Calculations on rhombohedral AuSc [R-3m] with DFT-PBEsol yield an electronic DOS in a window of about ±0.4 eV centered on the Fermi energy of 0.831 states/eV per atom, a Voigt–Reuss–Hill shear modulus of 41.15 GPa, a Hill-averaged Young's modulus of 110.5 GPa, an elastic stiffness coefficient c11 of 181.6 GPa, an elastic stiffness coefficient c12 of 89.81 GPa and an elastic stiffness coefficient c13 of 79.96 GPa.